First-principles data

DFT-r2SCAN predicts that Y2Rh5Sb2 (yttrium rhodium antimonide) (space group P4/mmm, tetragonal) has a N(EF) with SOC of 0.69 per eV per atom.
DFT-r2SCAN gives TiV2Au intermetallic (space group Ama2, orthorhombic) a N(EF) with SOC of 0.84 per eV per atom.
DFT-r2SCAN gives Pd5Sb (palladium antimonide) (space group C2/m, monoclinic) a N(EF) with SOC of 0.48 per eV per atom.
DFT-r2SCAN predicts that Y4Ni2SnGe4 (space group C2/m) has a N(EF) with SOC of 0.41 per eV per atom.